Computed values

Compound  Space group  System  Functional  Density of states within about 0.4 eV of the Fermi level [states/eV per atom]
Ba2Pt3PdGa4  C222  -  DFT-r2SCAN  0.501
Cu3Ge  #194  neutral Cu-on-Ge antisite defect (CuGe), supercell size: 24 atoms  DFT-PBEsol  0.297